Calculated properties

- Hf2Pd [I4/mmm]: DFT (r2SCAN) volume of the unit cell (6 atoms) 115.6 Å³
- lutetium yttrium aluminum oxide Lu3YAl4O12 [Pm]: DFT (r2SCAN) volume of the unit cell (20 atoms) 199.8 Å³
- YTaAl intermetallic [P4/nmm]: DFT (PBEsol) volume of the unit cell (6 atoms) 131.6 Å³, volume per atom 21.94 Å³
- ScZr6Zn [Amm2]: DFT (r2SCAN) volume of the unit cell (16 atoms) 357.4 Å³, volume per atom 22.34 Å³
- Ta3VSe8 [C2/m]: PBE+D3(BJ) volume of the unit cell 505.0 Å³, number of atoms in the cell 24
- scandium silicide ScSi2 [Cmcm]: DFT (PBEsol) volume of the unit cell 194.8 Å³, number of formula units Z 4
- copper zinc iodide Cu2ZnI4 [I-42m]: hybrid DFT (HSE06) volume of the unit cell 455.4 Å³, number of atoms in the cell 14, volume per atom 32.53 Å³
- lithium thallium titanium chloride LiTl2TiCl6 [R-3]: DFT (r2SCAN) volume of the unit cell (hexagonal axes, 30 atoms) 731.0 Å³, volume per atom 24.37 Å³
- bcc Hg: MACE-MPA-0 (machine-learned potential) volume of the unit cell 59.44 Å³, number of atoms in the cell 2
- tungsten rhenium selenide WReSe4 [P21/m]: PBE+D3(BJ) volume of the unit cell 242.5 Å³, number of formula units Z 2
- BaMnCoP2 [I-4m2]: DFT (PBEsol) volume of the unit cell (Z = 2) 173.5 Å³
- Gd2Ru2In [Immm]: DFT (r2SCAN) volume of the unit cell 217.4 Å³, number of atoms in the cell 10